{"formula": "monoclinic ZrO2(11-1)/bcc Nb(100) junction", "xc": "r2SCAN+rVV10", "remark": "an idealized interface; this method failed its lab check", "static (relaxed-ion) inverse interfacial capacitance [m²/F]": -1.0, "EOT increase with ions allowed to relax [Å]": -0.3}
{"formula": "ferroelectric orthorhombic HfO2(100)/tetragonal MoO2(001) junction", "xc": "r2SCAN+rVV10", "remark": "an idealized interface; this method failed its lab check", "static (relaxed-ion) inverse interfacial capacitance [m²/F]": 1.9, "EOT increase with ions allowed to relax [Å]": 0.6}